alpha-Al2O3 (R-3c), silicon dopant on an aluminum site complexed with a silicon dopant on an aluminum site
functional: HSE06
ε(2+/2−) − E_v: 6.42 eV
E_c − ε(2+/2−): 1.69 eV

Ga2Te3 (Cc), samarium dopant on a gallium site, on the 4a site, fractional coordinates 0, 0.09, 0
functional: HSE06
remark: 4f levels left out
ε(0/2−) − E_v: 1.26 eV
E_c − ε(0/2−): 0.08 eV

monoclinic HfO2 (P2_1/c), silicon dopant on a hafnium site complexed with a fluorine interstitial defect
functional: HSE06
remark: some electrons of Si_Hf–F_i(-3) may be the host's own; Si_Hf–F_i can rearrange into a lower defect
ε(1−/3−) − E_v: 5.24 eV
E_c − ε(1−/3−): 0.45 eV

TiO2 glass, rhenium dopant on a titanium site, ⟨…⟩ over sites
functional: HSE06
remark: this method failed its lab check; a learned potential made the glass
ε(3+/2+) − E_v: 2.14 eV
E_c − ε(3+/2+): 2.10 eV
ε(2+/1+) − E_v: 2.71 eV
E_c − ε(2+/1+): 1.54 eV
ε(1+/0) − E_v: 3.09 eV
E_c − ε(1+/0): 1.15 eV